First-principles data

Calculations on tetragonal Cr1 Mn3 Pt12 (P4/mmm) with r²SCAN yield a unit cell volume (Z = 1) of 238.2 Å³ and a volume per atom of 14.89 Å³.